First-principles data

Calculations on Zr3Ni3Sb4 (I-43d) with DFT-r2SCAN yield a conventional cell volume of 751.6 Å³ and a number of atoms in the cell of 40.

With r2SCAN+D3(BJ)-ATM, we obtain for ScTa2In4 (I4/mmm) a unit-cell volume (Z = 2) of 292.3 Å³.

With DFT-r2SCAN, we obtain for Nb2AlC MAX phase (P6_3/mmc) a cell volume of 116.4 Å³ and a number of atoms in the cell of 8.

With SCAN+rVV10, we obtain for TiOsFeAl (F-43m) a volume of the unit cell (16 atoms) of 209.1 Å³.

With vdW-DF2, we obtain for Sr2Sc2O5 (P4/mmm) a unit cell volume (9 atoms) of 139.0 Å³.

Calculations on MgCdTe2 (P-4m2) with PBE+D3(BJ) yield a unit cell volume of 135.4 Å³, a number of formula units Z of 1 and a volume per atom of 33.84 Å³.

With CAM-B3LYP, we obtain for MgCdSn2O6 (R3) a unit cell volume (hexagonal axes) of 362.3 Å³, a number of formula units Z of 3 and a volume per atom of 12.08 Å³.

With DFT-r2SCAN, we obtain for Zr3O2 (R-3c) a cell volume V (hexagonal axes) of 431.4 Å³, a number of formula units Z of 6 and a volume per atom of 14.38 Å³.

With r2SCAN+rVV10, we obtain for LiAgF4 (C2/c) a unit cell volume (Z = 8) of 557.8 Å³.

Calculations on Si3C2Ge (Cm) with GFN1-xTB (tight binding) yield a cell volume (24 atoms) of 362.4 Å³ and a volume per atom of 15.10 Å³.

With r2SCAN+U, we obtain for GdCu31O48 (R3) a unit cell volume (hexagonal axes, Z = 3) of 2297 Å³ and a volume per atom of 9.570 Å³.

Calculations on ZnCdHg3STe4 (Cm) with PET-OMat-S (machine-learned potential) yield a unit cell volume (40 atoms) of 1328 Å³ and a volume per atom of 33.20 Å³.

Calculations on Ga3AlAs4 (R3m) with DFT-r2SCAN yield a cell volume (hexagonal axes) of 546.9 Å³ and a number of formula units Z of 3.

Calculations on BaSr2Hf2O7 (I4/mmm) with PBE0 yield a cell volume (24 atoms) of 359.5 Å³.

Calculations on Hg3UF6 (P-31m) with r2SCAN+rVV10 yield a volume of the unit cell of 169.7 Å³ and a number of atoms in the cell of 10.

With MACE-MPA-0 (machine-learned potential), we obtain for zinc-blende SiGe (F-43m) a unit cell volume of 173.6 Å³, a number of atoms in the cell of 8 and a volume per atom of 21.70 Å³.